First-principles data

formula  symmetry  method  remark  formation enthalpy [eV atom⁻¹]  experimental value
SrLa4Pb2GeBi  C2/m  DFT-r2SCAN  -  -0.90  -
K2Ca(SeO3)2  R-3m  DFT-r2SCAN  -  -1.81  -
α-LiAlH4  P21/c  DFT-r2SCAN  -  -0.20  formation enthalpy = -116.3 kJ/mol (298.15 K)
MgCd6SeTe6  R3m  AM05  doubtful: it includes the strain energy of another functional's geometry  -0.50  -